According to r²SCAN + spin-orbit coupling, AsGePZn (space group I212121) (remark: The undoped crystal's own electrons and holes change the coefficient by 10 μV/K or more up to 10¹⁸ per cm³ at 900 K, and the second set's often at heavier doping and lower temperature too. Those values hang on the gap, and on giving electrons and holes the same relaxation time. r2SCAN usually makes a gap too narrow. HSE06 gives these bands a gap of 1.60 eV) has a undoped Seebeck coefficient (600 K) of -273 μV/K and a undoped Seebeck coefficient (900 K) of -164 μV/K.